First-principles data

Compound & Symmetry & Functional & Result \\
\hline
ordered Ge₀.₃₇₅Si₀.₆₂₅ & Amm2 & LDA & volume of the conventional unit cell (16 atoms) 325.2 Å³ \\
NaCrTiO4 & Pnma & r2SCAN+U & cell volume 287.0 Å³; number of formula units Z 4 \\